Q: What does r²SCAN+rVV10, for the best-conducting or the mean polarisation give for rhombohedral Nb3Mo3AlSn [R3, No. 146] (remark: above a zero of ε1 at 1.59 eV that is too damped to count)?
A: The lowest plasmon energy (best-conducting or mean polarization) is 20.29 eV.

Q: What does r²SCAN, for the best-conducting or the mean polarisation give for triclinic K6AlO3 [P-1, No. 2]?
A: The lowest plasmon energy (best-conducting or mean polarization) is 2.44 eV.